According to r²SCAN+rVV10, scandium bismuth telluride (Sc2BiTe) (R3m) has an average interband dielectric loss factor ε″ over the 800–2500 nm band of 15.

According to DFT (r2SCAN), intermetallic TiPdPtCu (I-4m2) has an average interband dielectric loss factor ε″ over the 800–2500 nm band of 22.

At the DFT (r2SCAN) level, intermetallic ScIr6Ga5 (Immm) shows an average interband dielectric loss factor ε″ over the 800–2500 nm band of 28.

At the DFT (r2SCAN) level, intermetallic Sc2Au2Sn (P4/mbm) shows an average interband dielectric loss factor ε″ over the 800–2500 nm band of 37.

According to DFT (r2SCAN), dysprosium palladium silicide (DyPd2Si) (Pnma) has an average interband dielectric loss factor ε″ over the 800–2500 nm band of 32.

At the DFT (r2SCAN) level, intermetallic Pd7Cu4Ga (P-3m1) shows an average interband dielectric loss factor ε″ over the 800–2500 nm band of 38.

At the DFT (r2SCAN) level, scandium palladium germanide (Sc6PdGe2) (P-62m) shows an average interband dielectric loss factor ε″ over the 800–2500 nm band of 31.

At the DFT (r2SCAN) level, intermetallic CaAu10Al2 (Fmmm) shows an average interband dielectric loss factor ε″ over the 800–2500 nm band of 57.

At the DFT (r2SCAN) level, Sc4Sb2AsSe (P2/m) shows an average interband dielectric loss factor ε″ over the 800–2500 nm band of 8.4.

According to DFT (r2SCAN), titanium zinc nitride (Ti4ZnN2) (Cmcm) has an average interband dielectric loss factor ε″ over the 800–2500 nm band of 34.

According to r²SCAN+rVV10, SrAlBi (Pnma) has an average interband dielectric loss factor ε″ over the 800–2500 nm band of 7.0.

At the r²SCAN+rVV10 level, Ge2SbTe4 (C2/m) shows an average interband dielectric loss factor ε″ over the 800–2500 nm band of 18.

According to DFT (r2SCAN), intermetallic MgRh2Zn2Ga2 (R-3m) has an average interband dielectric loss factor ε″ over the 800–2500 nm band of 23.

According to DFT (r2SCAN), intermetallic YScPt2Ga4 (Amm2) has an average interband dielectric loss factor ε″ over the 800–2500 nm band of 25.

According to DFT (r2SCAN), intermetallic MgHf2 (I4/mmm) has an average interband dielectric loss factor ε″ over the 800–2500 nm band of 35.

According to DFT (r2SCAN), intermetallic ScHf4Ru5 (P4/mmm) has an average interband dielectric loss factor ε″ over the 800–2500 nm band of 17.

According to DFT (r2SCAN), intermetallic Zr2CuAl4 (Cmcm) has an average interband dielectric loss factor ε″ over the 800–2500 nm band of 35.

According to DFT (r2SCAN), Zr5Si2Sb (I4/mcm) has an average interband dielectric loss factor ε″ over the 800–2500 nm band of 32.

According to r²SCAN+U, barium tantalum vanadium oxide (Ba4Ta3VO12) (Im-3m) has an average interband dielectric loss factor ε″ over the 800–2500 nm band of 0.61.

According to DFT (r2SCAN), manganese iron germanide (Mn2Fe3Ge) (I41/amd) has an average interband dielectric loss factor ε″ over the 800–2500 nm band of 47.

According to DFT (r2SCAN), Mg2PtGe2 (C2/m) has an average interband dielectric loss factor ε″ over the 800–2500 nm band of 23.

According to DFT (r2SCAN), Mg2NbPd3 (P4/mmm) has an average interband dielectric loss factor ε″ over the 800–2500 nm band of 42.

According to DFT (r2SCAN), intermetallic La2IrSn (Cmcm) has an average interband dielectric loss factor ε″ over the 800–2500 nm band of 32.

According to DFT (r2SCAN), lithium indium oxide (Li8InO6) (R-3) has an average interband dielectric loss factor ε″ over the 800–2500 nm band of 2.8.

According to DFT (r2SCAN), Ca2Pd6ZnB (R-3m) has an average interband dielectric loss factor ε″ over the 800–2500 nm band of 21.

At the DFT (r2SCAN) level, intermetallic HfPt2Cu (Pmmn) shows an average interband dielectric loss factor ε″ over the 800–2500 nm band of 22.

At the DFT (r2SCAN) level, calcium palladium phosphide (Ca2Pd6P) (C2/m) shows an average interband dielectric loss factor ε″ over the 800–2500 nm band of 32.

According to DFT (r2SCAN), intermetallic PdZnAl4 (I41/amd) has an average interband dielectric loss factor ε″ over the 800–2500 nm band of 18.

According to DFT (r2SCAN), ErS (erbium monosulfide) (Fm-3m) has an average interband dielectric loss factor ε″ over the 800–2500 nm band of 2.0.

According to DFT (r2SCAN), intermetallic BaAu2 (P6/mmm) has an average interband dielectric loss factor ε″ over the 800–2500 nm band of 12.

At the DFT (r2SCAN) level, La2ScNiRh2Sn3 (Amm2) shows an average interband dielectric loss factor ε″ over the 800–2500 nm band of 26.

According to DFT (r2SCAN), intermetallic ScTi2Nb (P4/mmm) has an average interband dielectric loss factor ε″ over the 800–2500 nm band of 45.